First-principles data

Compound & Functional & Remark & Result \\
\hline
crystalline V3AlN4 on amorphous HfO2 with 4.5 O/nm² between them & r²SCAN with HSE06 band edges & a learned potential made the glass; doubtful & hole barrier height 2.729 eV \\
Sc0.7Er0.3O1.5 on GaN & r²SCAN with hybrid band edges & a learned potential made the glass; 4f levels left out & VBO (GaN relative to Sc0.7Er0.3O1.5) 1.058 eV \\